Calculated properties

cubic Cu3As in Pm-3m, no. 221 | PBEsol+D3(BJ) | cell volume: 88.75 Å³ | number of formula units Z: 1
tetragonal Ba2HfSe4 in I4/mmm, no. 139 | DFT-r2SCAN | volume of the unit cell: 436.0 Å³ | number of atoms in the cell: 14
ZnHgSSe in P2/m | MS0 | conventional cell volume: 160.6 Å³ | number of formula units Z: 2
15R-ZnS in R3m, no. 160 | DFT-PBE | unit cell volume (hexagonal axes, Z = 15): 605.7 Å³
CuAsS in P-3m1 | MACE-MPA-0 (machine-learned potential) | volume of the unit cell: 119.4 Å³ | number of formula units Z: 2
orthorhombic Cs2LiTaSe4 in Fddd, no. 70 | r2SCAN+rVV10 | conventional cell volume (64 atoms): 2212 Å³
monoclinic Sr2CoPdO4 in Pc, no. 7 | r2SCAN+U | unit cell volume: 1137 Å³ | number of formula units Z: 10
HgZn2Te3 in P63mc | Stillinger-Weber (force field) | volume of the unit cell (12 atoms): 360.5 Å³ | volume per atom: 30.04 Å³
orthorhombic TaP in Fdd2, no. 43 | PET-OMAD-S (machine-learned potential) | volume of the conventional unit cell: 247.2 Å³ | number of atoms in the cell: 16
rhombohedral Ga3AlN3P in R3m, no. 160 | MACE-MPA-0 (machine-learned potential) | volume of the unit cell (hexagonal axes): 323.8 Å³ | number of atoms in the cell: 24
monoclinic Ba3SrRu2O9 in C2/c, no. 15 | r2SCAN+rVV10 | unit cell volume: 919.2 Å³ | number of atoms in the cell: 60
orthorhombic Tl2PbTiO4 in Pmn21, no. 31 | DFT-HSE06 | conventional cell volume (Z = 2): 333.3 Å³